* Rh2NiAl (space group P4/mmm, tetragonal): MACE-MPA-0 (machine-learned potential) lowest optical phonon frequency at Γ (imaginary shown as negative) 75.39 cm-1
* Sr3InO (space group C2/c, monoclinic): r2SCAN+rVV10 In 5s electron count per atom (filled states) 1.7, centre of gravity of the occupied In 5s states with respect to the Fermi energy -4.97 eV, In 5p electron count per atom (filled states) 3.3, centre of gravity of the occupied In 5p states with respect to the Fermi energy -0.74 eV, O 2p electron count per atom (filled states) 5.4, centre of gravity of the occupied O 2p states with respect to the Fermi energy -4.01 eV
* Co3TeO8 (space group C2/c, monoclinic): r2SCAN+U+rVV10 formation energy relative to the convex hull 141 meV per atom, theoretical density 5.67 g/cm^3, energy of formation including the spin-orbit interaction -0.993 eV/atom
* (10-10)-oriented BaAuP surface (space group P63/mmc, hexagonal), a half layer of Ba termination above AuP: r2SCAN+rVV10 Δz of surface Ba (positive away from the slab center) -0.18 Å
* bixbyite In2O3 (space group Ia-3, cubic), pair made of a Zr atom occupying an In lattice site and a C atom occupying an O lattice site: PBE0 (remark: C_O–Zr_In(+7) may not be converged; the host may rearrange around C_O–Zr_In(+5); C_O–Zr_In(+5) may not be converged) transition level ε(5+/7+) measured from the VBM 1.42 eV
* C18H13BrN2O2 (space group Pc): r2SCAN+rVV10 electron effective mass for density of states calculations 2.8 m_e, effective density of states for electrons at T = 300 K 1.2e+20 cm⁻³, spacing of the two lowest CBs 0.00 eV, hole effective mass mh* 3.9 m_e, hole DOS effective mass 4.1 m_e, hole effective density of states (Nv) at 300 K 2.1e+20 cm⁻³
* YBO3 (space group P-1), at 600 K: DFT (r2SCAN) median phonon mean free path for heat conduction 7.3 nm, median group velocity of heat-carrying phonons 3.3 km s⁻¹, median relaxation time τ of the heat carriers 1.7 ps
* GaAlO3 (space group Pna21, orthorhombic), Mg atom occupying an Al lattice site, on the 4a site, fractional coordinates 0.19, 0.16, 0.41: r2SCAN with HSE06 band edges (remark: further charges may be stable) ZPL (e⁻ capture at q = 0) 3.42 eV, reorganization energy for electron capture by the q = 0 defect 1.45 eV, mean phonon energy ħω for electron capture at q = 0 66 meV, lower-bound estimate of the Huang–Rhys parameter S for electron trapping in charge state 0 22.0, classical barrier for nonradiative electron capture in the 0 charge state 0.66 eV, luminescence band maximum for radiative capture of an electron by the defect with charge 0 1.96 eV